Calculated properties

When selenium replacing tellurium in Sn₄Sb₃Te [Cmmm, no. 65] (on 1 of 4 sublattice sites) is calculated with PET-MAD-S 1.6 (machine-learned potential), the substitutional energy is -0.2 eV.

When Na substituting for Sr in SrMg2InSn [I4mm] (1 in 9) is calculated with PBEsol, the substitutional energy is 1.4 eV.

We ran rVV10 on chromium replacing tungsten (next to 6 S) in WMoS₂Se₂ [P6̄m2, no. 187] (on 1 of 6 sublattice sites) and found that its substitutional energy is 0.6 eV.

When tin replacing indium (site 2 of 2) in In₃AlP₂As₂ [Amm2, no. 38] (on 1 of 12 sublattice sites) is calculated with r²SCAN (remark: doubtful), the substitutional energy is 1.3 eV.

When antimony replacing germanium (site 3 of 3) in ordered Ge₀.₆₂₅Si₀.₃₇₅ [P4̄m2, no. 115] (on 1 of 20 sublattice sites) is calculated with PBEsol, the substitutional energy is 0.8 eV.

When Mg substituting for Ca in Ca2LaIn9 [P4/mmm] (1 in 4) is calculated with PBEsol, the substitutional energy is 1.4 eV.

We ran r2SCAN+SOC on lead replacing tin (site 1 of 3) in intermetallic Ba₂Ir₃AgSn₄ [C222, no. 21] (on 1 of 12 sublattice sites) (remark: doubtful: it includes the strain energy of another functional's geometry) and found that its substitutional energy is 0.7 eV.

We ran LDA on Si substituting for Sb in SnSbTe3 [P21/m] (1 in 8) (remark: doubtful: it includes the strain energy of another functional's geometry) and found that its substitutional energy is 0.6 eV.

When Mn substituting for V in C15 TaV2 [Fd-3m] (1 in 16) is calculated with PBEsol, the substitutional energy is -1.1 eV.

We ran r2SCAN+rVV10+SOC on Ta substituting for Nb (16-fold site) in Nb [P63/mmc] (1 in 36) (remark: doubtful: it includes the strain energy of another functional's geometry) and found that its substitutional energy is 0.0 eV.

When aluminum replacing cadmium (site 4 of 4) in magnesium cadmium sulfide MgCd₂S₃ [P3m1, no. 156] (on 1 of 12 sublattice sites) is calculated with mBEEF (remark: doubtful: it includes the strain energy of another functional's geometry), the substitutional energy is 0.2 eV.

We ran MS1 on tungsten replacing copper in L12 AuCu₃ (on 1 of 24 sublattice sites) (remark: doubtful: it includes the strain energy of another functional's geometry) and found that its substitutional energy is 2.3 eV.

We ran PBEsol on palladium replacing antimony (6-fold site) in Sb₄Te₃ [R3̄m, no. 166] (on 1 of 16 sublattice sites) and found that its substitutional energy is -0.1 eV.

We ran MACE-MPA-0+D3(BJ) (machine-learned potential) on scandium replacing tin (site 2 of 2) in stannic sulfide [R3̄m, no. 166] (on 1 of 12 sublattice sites) and found that its substitutional energy is -2.6 eV.

When Cl substituting for S in InHS [P-1] (1 in 8) is calculated with rVV10, the substitutional energy is 0.4 eV.